Calculated properties

Ti3Te2 (titanium telluride) (I4/mmm) was studied in r2SCAN+DMFT at 600 K with a fixed double counting, where its magnetic-ion PDOS normalized to the total DOS at the poorer DMFT gap edge (0 when the gap is absent or determined by a wide band) equals 0.00 %.
Within r2SCAN with HSE06 band edges, ZrAg/Si(001) (remark: this method failed its lab check) is found to have a barrier height ΦBn of 0.18 eV and a barrier height ΦBp of 0.94 eV.
Within r2SCAN, Ca2Fe5B4 (calcium iron boride) (Fmmm) is found to have a magnetisation μ0M of 0.36 T and a spin polarization ratio at the Fermi level of 58 %.
Within r2SCAN, La2Ti4O11 (lanthanum titanium oxide) (C2/c) is found to have a u_rms(La) along a at 298 K of 0.080 Å, a u_rms(La) along b at 298 K of 0.078 Å, a La c-axis RMS displacement at 298 K of 0.067 Å, a u_rms(Ti) along a at 298 K of 0.072 Å, a u_rms(Ti) along b at 298 K of 0.067 Å and a Ti c-axis RMS displacement at 298 K of 0.074 Å.
A Mg_Bi center in BiI3 (bismuth iodide) (P-31m) (assuming phase equilibrium with the bulk decomposition products) was studied in r2SCAN+rVV10 with HSE06 band edges (remark: further charges may be stable), where its formation energy at the VBM for charge state +1 equals 1.45 eV, its formation energy at the VBM for charge state 0 equals 1.19 eV and its formation energy at the VBM for charge state -1 equals 2.01 eV.
Within r2SCAN+U+rVV10, the (01-1) face of In2Cr3F8 (indium chromium fluoride) (P-1) (terminated by In (out of InF), with F, F, Cr, InF, F, Cr, F, F (out of InF) and Cr beneath) is found to have an E_surf of 0.2 J/m2.
Within r2SCAN+rVV10, B-type pentoxide-structured Ta2O5(111) with a Bi(0001) overlayer is found to have an equilibrium interface separation deq of 2.42 Å.
Sc4AsSb2Bi (P2/m) (under 0.5 GPa pressure) was studied in HSE06, where its calculated E_gap equals 0.0 eV.
BaAu2As4 (barium gold arsenide) (Fddd) was studied in r2SCAN+rVV10, where its stiffness coefficient c44 equals 4.7 GPa, its stiffness coefficient c55 equals 7.7 GPa and its stiffness coefficient c66 equals 42.5 GPa.
MoNi2Cu intermetallic (P4/mmm) was studied in PET-OMat-S (machine-learned potential), where its lowest optical-branch frequency at the BZ center (negative for an imaginary mode) equals 141.9 cm^-1.
The (B_Ge–C_Si) defect complex in zinc-blende Si0.5Ge0.5 (modeled as an ordered alloy) was studied in HSE06 (remark: B_Ge–C_Si(-1) can rearrange into a lower defect; C_Si(0) can rearrange into a lower defect), where its binding energy Eb (positive means attraction) for Fermi level at the valence band maximum equals -0.62 eV, its binding energy Eb (positive means attraction) for Fermi level in the middle of the gap equals -0.62 eV, its binding energy Eb (positive means attraction) for Fermi level at the conduction band minimum equals -0.62 eV and its binding energy Eb (positive means attraction) for neutral defects equals -0.62 eV.
O vacancy in HfSnO4 (Cmmm) (site 4i at 0 0.31 0) was studied in r2SCAN with HSE06 band edges, where its zero-phonon energy for hole capture at a centre of charge +1 equals 2.48 eV and its mean phonon energy Eph for capture of a hole by the +1 charge state equals 53 meV.
RuIrF6 (R-3) was studied in r2SCAN, where its stiffness coefficient c11 equals 94.0 GPa, its stiffness coefficient c12 equals 26.0 GPa, its stiffness coefficient c13 equals 54.2 GPa, its stiffness coefficient c33 equals 96.4 GPa, its stiffness coefficient c44 equals 57.0 GPa and its stiffness coefficient c14 equals -28.3 GPa.
SrCO3(100) on top of Ge2ON2(100), lattice match 3 was studied in r2SCAN+rVV10 with HSE06 band edges, where its valence-band offset (film minus the substrate) equals 0.625 eV and its conduction-band offset (film minus the substrate) equals 2.57 eV.
MnSn2 intermetallic (I4/mcm) was studied in r2SCAN, where its Vzz at the Sn nucleus equals -12.5 ×10²¹ V/m² and its quadrupole asymmetry parameter for tin equals 0.29.
Within r2SCAN+rVV10, NH4BF4 (Pnma) is found to have a formation energy relative to the convex hull of 0.0 meV/atom, a cohesive energy (E_coh) of 4.31 eV per atom and a ρ_calc of 2.06 g/cm3. Experimentally, NH4BF4 (Pnma) has a density of 1.871 g/cm³ (orthorhombic, 288 K).